{"compound": "Hf₄RuZn₃", "space_group": "P4/mmm", "method": "DFT (r2SCAN)", "calculated Eg (with SOC) [eV]": 0.00}